Compound; Space group; System; Functional; Remark; Result
VFe5S8; Pm; at 5 GPa; LAK; -; electronic DOS in a window of about ±0.4 eV centered on the Fermi energy 0.549 states/eV per atom
MnAsTe2; R-3m; 4:4 superlattice; r²SCAN; -; "electronic DOS in a window of about ±0.4 eV centered on the Fermi energy 0.377 states/eV per atom; electron spin polarization in an energy window around EF 19.85 %; largest atomic spin magnetic moment 4.327 μB"
Co3Si; P63/mmc; Ga_Si center, site fraction 1/6; r2SCAN+rVV10; -; "electronic DOS in a window of about ±0.4 eV centered on the Fermi energy 0.923 states/eV per atom; electron spin polarization in an energy window around EF -61.32 %; total spin magnetic moment of the cell 23.62 μB; largest atomic spin magnetic moment 1.434 μB"
MoSSe; Pnma; using the ZrSSe cell parameters; PBEsol; -; electronic DOS in a window of about ±0.4 eV centered on the Fermi energy 0.837 states/eV per atom
Mn3Fe2Ge3; P63/mcm; Os_Fe center, site fraction 1/8; vdW-DF-cx; -; "electronic DOS in a window of about ±0.4 eV centered on the Fermi energy 0.767 states/eV per atom; electron spin polarization in an energy window around EF -49.07 %; total spin magnetic moment of the cell 49.21 μB; largest atomic spin magnetic moment 3.112 μB"
tetragonal MoGe2; -; -; r2SCAN+rVV10; doubtful: the average over energy may be far from the value at the Fermi level itself, and can even change the other way; electronic DOS in a window of about ±0.4 eV centered on the Fermi energy 0.198 states/eV per atom
Pt3Au8; C2/m; -; r²SCAN; -; electronic DOS in a window of about ±0.4 eV centered on the Fermi energy 0.327 states/eV per atom
TiTaMo3; Fmm2; -; WC; -; electronic DOS in a window of about ±0.4 eV centered on the Fermi energy 0.892 states/eV per atom
AuCu4In; F-43m; Sn substituting for In, 1 in 4; PBEsol; -; electronic DOS in a window of about ±0.4 eV centered on the Fermi energy 0.348 states/eV per atom
Sn3SSe3Te2; P3m1; P3m1 ordering, 25% unlike pairs; PBEsol+D3(BJ); -; electronic DOS in a window of about ±0.4 eV centered on the Fermi energy 0.276 states/eV per atom
SnSiGe2; P3m1; neutral Ge vacancy (next to 3 Ge and 1 Sn), 32-atom cell; LDA; -; electronic DOS in a window of about ±0.4 eV centered on the Fermi energy 0.214 states/eV per atom
Ca4Ga8SnGe3; I4/mmm; -; OFR2; -; electronic DOS in a window of about ±0.4 eV centered on the Fermi energy 0.437 states/eV per atom
Zr2Cu2Si2AsP; P4mm; -; r²SCAN; -; electronic DOS in a window of about ±0.4 eV centered on the Fermi energy 0.177 states/eV per atom
Hf5Si3; P-31m; -; rMS-RPBEl; -; electronic DOS in a window of about ±0.4 eV centered on the Fermi energy 0.467 states/eV per atom
PtPd2In; P4/mmm; Au_Pd center, doped with 25% gold; TM; -; electronic DOS in a window of about ±0.4 eV centered on the Fermi energy 0.559 states/eV per atom
ordered NbW0.5Mo0.5; F-43m; neutral V_Nb center (next to 4 Mo and 4 Nb), 32-atom host supercell; PBEsol; -; electronic DOS in a window of about ±0.4 eV centered on the Fermi energy 0.735 states/eV per atom
Sr4In2Ag6Sn3Ge5; Fmm2; -; HSE06; -; electronic DOS in a window of about ±0.4 eV centered on the Fermi energy 0.222 states/eV per atom
Hf3MnPd12; P4/mmm; -; HSE06; -; "electronic DOS in a window of about ±0.4 eV centered on the Fermi energy 0.188 states/eV per atom; electron spin polarization in an energy window around EF 1.78 %; largest atomic spin magnetic moment 4.569 μB"
SnSb; Pmma; 1:1 superlattice; r²SCAN; -; electronic DOS in a window of about ±0.4 eV centered on the Fermi energy 0.443 states/eV per atom
La6Sb3Se2S; C2/m; -; HSE06; -; electronic DOS in a window of about ±0.4 eV centered on the Fermi energy 0.350 states/eV per atom
D019 WCo3; P63/mmc; Zn_W center, doped with 25% zinc; optB86b-vdW; -; "electronic DOS in a window of about ±0.4 eV centered on the Fermi energy 1.194 states/eV per atom; electron spin polarization in an energy window around EF -23.05 %; total spin magnetic moment of the cell 6.569 μB; largest atomic spin magnetic moment 0.790 μB"
Lu4PdAuCu2; Pm; -; r2SCAN+SOC; -; electronic DOS in a window of about ±0.4 eV centered on the Fermi energy 0.618 states/eV per atom
Ru2IrCuAl4; P4/mmm; Ga substituting for Al, 1 in 16; HSE06; -; electronic DOS in a window of about ±0.4 eV centered on the Fermi energy 0.195 states/eV per atom
ScPtGe; Pnma; -; r²SCAN; -; electronic DOS in a window of about ±0.4 eV centered on the Fermi energy 0.381 states/eV per atom
LaAg2Si2; Fmmm; -; LDA; -; electronic DOS in a window of about ±0.4 eV centered on the Fermi energy 0.265 states/eV per atom
WC-type HfS; -; Cl_S center, site fraction 1/18; r2SCAN+rVV10; -; electronic DOS in a window of about ±0.4 eV centered on the Fermi energy 0.238 states/eV per atom
Ti12Mo2FeNi; Cmmm; -; PBEsol; -; "electronic DOS in a window of about ±0.4 eV centered on the Fermi energy 1.350 states/eV per atom; energy relative to the composition-weighted average of Ti6MoFe and Ti6MoNi in their I4/mmm forms -5.341 meV per atom"
BaRh2GaAs; I4mm; -; HISS+SOC; -; electronic DOS in a window of about ±0.4 eV centered on the Fermi energy 0.202 states/eV per atom
SnSi5C3Ge3; Pmm2; P_C center (site 1 of 3), site fraction 1/12; r²SCAN; -; electronic DOS in a window of about ±0.4 eV centered on the Fermi energy 0.096 states/eV per atom
NbPt4S6Se4; P3m1; -; rev-vdW-DF2; -; electronic DOS in a window of about ±0.4 eV centered on the Fermi energy 0.270 states/eV per atom
Sr2Ir3CuGa4; P-4m2; neutral B_i center, 30-atom host supercell; PBEsol; -; electronic DOS in a window of about ±0.4 eV centered on the Fermi energy 0.471 states/eV per atom
PtNiAl2; I-4m2; neutral Al-on-Pt antisite, 36-atom cell; OFR2; -; electronic DOS in a window of about ±0.4 eV centered on the Fermi energy 0.230 states/eV per atom